DFT results

Compound	Space group	Method	Result
BaMn₃Cr₄O₁₂	Im3̄	r2SCAN+U	volume of the conventional unit cell 410.8 Å³; number of formula units Z 2
TiVCo2Si2	Pmn21	PBE	unit cell volume (12 atoms) 150.2 Å³
ZnFeGeO4	P4122	r2SCAN+U	unit cell volume (28 atoms) 295.4 Å³
KN3	R-3m	PBEsol+D3(BJ)	unit cell volume (hexagonal axes) 230.0 Å³; number of atoms in the cell 12